| Compound | Space group | Case | Theory | Remark | Swap energy ΔE_swap for two nearby atoms [eV] |
|---|---|---|---|---|---|
| LaCuSn | P6₃/mmc, #194 | single Cu ↔ Sn site swap, charge: 0 | r²SCAN | - | 1.27 |
| σ-Nb₂Al | - | single Al ↔ Nb site swap, charge: 0 | r²SCAN | - | 1.46 |
| zircon-type HfSiO₄ | - | single Hf ↔ Si site swap, charge: 0 | r²SCAN | ends as another defect, in which an exchanged atom lies far from the site that it was given | 8.00 |
| proustite (Ag₃AsS₃) | - | single Ag ↔ As site swap, charge: 0 | r²SCAN | - | 1.46 |